According to r2SCAN meta-GGA, orthorhombic V-Au compound VAu4 (space group Fmmm) has a conventional cell volume (20 atoms) of 332.7 Å³ and a volume per atom of 16.64 Å³. According to HSE06 hybrid DFT, rhombohedral thallium scandium oxide TlScO2 (space group R-3m) has a conventional cell volume (hexagonal axes) of 175.1 Å³, a number of formula units Z of 3 and a volume per atom of 14.59 Å³.